r²SCAN predicts that Ir5Pt (space group P4/mmm) has a formation energy per atom of 0.03 eV per atom.

r²SCAN gives a neutral Ba vacancy in BaIr2O6 (space group P-31m, trigonal) (Ba-rich limit) an unrelaxed defect formation energy of 8.62 eV and a variation of the total magnetic moment of 0.0 Bohr magnetons.

r²SCAN+U predicts that V2OF5 (space group Pc, monoclinic) has a magnetization of 0.35 T.

r²SCAN predicts that ScPdSb (space group P63mc, hexagonal) has a plasma frequency of 1.10 eV, a r.m.s. Fermi speed of 2.72 ×10⁵ m/s, a resistivity–mean free path product (ρλ) of 181 ×10⁻¹⁶ Ω m², a smallest principal plasma frequency of 0.77 eV, a maximum Drude plasma frequency of 1.23 eV and a figure of merit ρλ along the optimal transport axis of 170 ×10⁻¹⁶ Ω m².

r²SCAN gives Mg5MnPt6 (space group Immm) a shear elastic modulus of 67.0 GPa, a Young's modulus of elasticity of 174 GPa, a Poisson's ratio σ of 0.30, a ρ of 12.1 g cm⁻³, a bulk modulus of 143 GPa and an elastic anisotropy index Aᵁ of 0.83.

r²SCAN+U predicts that BaSmCuO2(BO3) (space group P4bm, tetragonal) (remark: 4f levels left out) has a hull distance of 0.0 meV per atom, a ρ of 6.53 g cm⁻³ and a net magnetisation without the 4f contribution of 0.00 μB per formula unit.

LDA predicts that SrGaTlS4 (space group P4/nbm) has a hole effective mass mh* harmonically averaged over directions of 0.923 m_e.

r²SCAN+rVV10 gives Tl2InAlTe4 (space group C2, monoclinic) a hull distance of 79 meV per atom, a cohesive energy Ec of 3.07 eV per atom, a ρ of 6.22 g cm⁻³ and an E_form (SOC) of -0.397 eV per atom.

r²SCAN + SOC predicts that electron carriers in CsAg(NO3)2 (space group C2/m, monoclinic) has a thermopower at 600 K for a doping level of 1e+18 cm⁻³ of -770 uV/K, a thermopower at 600 K for a doping level of 1e+19 cm⁻³ of -571 uV/K, a thermopower at 600 K for a doping level of 1e+20 cm⁻³ of -373 uV/K and a thermopower at 600 K for a doping level of 1e+21 cm⁻³ of -176 uV/K.

r²SCAN with HSE06 band edges predicts that substitutional Li on the Sr site in SrBe2N2 (space group I4/mcm, tetragonal) (under the most favorable growth conditions for the defect) (remark: further charges may be stable) has a formation energy at the VBM for charge state 0 of 2.88 eV and a formation energy at the VBM for charge state -1 of 3.37 eV.

r²SCAN+rVV10 predicts that La4SnTe2Se (space group P2/m, monoclinic) has a bare Drude plasma energy of 3.31 eV, a smallest eigenvalue of the unscreened plasma frequency tensor of 3.08 eV, a lowest plasmon excitation energy of 10.96 eV, a solar-weighted absorptance of an optically thick sample of 63 %, a visible light transmittance of a 10 nm film of 48 % and a spectral width of the hyperbolic regime of 0.00 eV.

r²SCAN+rVV10 with HSE06 band edges gives the Ni (111)–Hf-terminated SrHfO3 (101) interface an n-SBH of 2.97 eV.

HSE06 + SOC predicts that electron carriers in SrLu2O4 (space group Cmcm, orthorhombic) has a thermopower at 900 K for a doping level of 1e+18 cm⁻³ of -587 uV/K, a thermopower at 900 K for a doping level of 1e+19 cm⁻³ of -389 uV/K, a thermopower at 900 K for a doping level of 1e+20 cm⁻³ of -200 uV/K and a thermopower at 900 K for a doping level of 1e+21 cm⁻³ of -62 uV/K.

r²SCAN + SOC gives hole carriers in CaZnSi3O8 (space group P-1, triclinic) (remark: The holes are so heavy that they may hop rather than move in bands, which the calculation assumes) a thermopower at 600 K for a doping level of 1e+18 cm⁻³ of 774 uV/K, a thermopower at 600 K for a doping level of 1e+19 cm⁻³ of 576 uV/K, a thermopower at 600 K for a doping level of 1e+20 cm⁻³ of 377 uV/K and a thermopower at 600 K for a doping level of 1e+21 cm⁻³ of 177 uV/K.

HSE12+SOC gives CaCdBi (space group I4/mmm, tetragonal) a density of states within about 0.2 eV of the Fermi energy of 0.199 states/eV per atom.

HSE06 gives SrGe6N8 (space group Imm2, orthorhombic) an optical dielectric constant of 4.77, a refractive index of 2.18, a birefringence of 0.045, a sub-gap reflectivity R of 0.138 and a clamped-ion polarisability of 27.1 Å³ per formula unit.

r²SCAN+rVV10 predicts that C4H10ClNO (space group P-1) has a hull distance of 217 meV per atom, a cohesive energy Ec of 4.01 eV per atom and a ρ of 1.38 g cm⁻³.

r²SCAN gives Mg13Al14 (space group Im-3m, cubic) an optical dielectric constant (real part, 633 nm) of -42 and an ε″(633 nm) of 17.

r²SCAN predicts that BaNb2O6 (space group Pmma, orthorhombic) has a barium electric field gradient (Vzz) of 5.98 ×10²¹ V/m², a barium electric field gradient (EFG) asymmetry parameter of 0.73, an abs(CQ) for Ba of 34.1 MHz, a Ba NQR frequency ν_NQR (highest line) of 18.5 MHz, a niobium electric field gradient (Vzz) of 7.86 ×10²¹ V/m² and a niobium electric field gradient (EFG) asymmetry parameter of 0.16.

r²SCAN gives PbZnBP2O9 (space group P-1, triclinic) a Pugh's ratio B/G of 2.15, a longitudinal sound velocity of 4.42 km/s, a sound velocity vT (shear mode) of 2.37 km/s, an average sound velocity of 2.65 km/s, a ΘD of 343 K and a minimum phonon thermal conductivity of 0.97 W/m-K.

r²SCAN gives Al2S3 (space group Cc, monoclinic) (600 K) a phonon frequency below which 50% of the heat is carried for a grain size of 100 nm of 71 cm-1 and a phonon frequency below which 90% of the heat is carried for a grain size of 100 nm of 189 cm-1.

r²SCAN gives Zr3SnB (space group Cmcm, orthorhombic) a plasma frequency of 3.78 eV, a r.m.s. Fermi speed of 4.56 ×10⁵ m/s, a resistivity–mean free path product (ρλ) of 16.1 ×10⁻¹⁶ Ω m², a smallest principal plasma frequency of 2.71 eV, a maximum Drude plasma frequency of 5.30 eV and a figure of merit ρλ along the optimal transport axis of 8.42 ×10⁻¹⁶ Ω m².

r²SCAN gives Co3In2Ge2 (space group Immm) a maximum magnetic moment on an individual atom of 0.90 Bohr magnetons, a magnetization of 0.17 T, a magnitude of the spin polarization at the Fermi level of 17 % and an energy gain of the FM state over the most stable alternative spin configuration of 7 meV per magnetic atom.

HSE06 predicts that NbO2Br (space group Pnma, orthorhombic) has a calculated bandgap energy of 2.72 eV.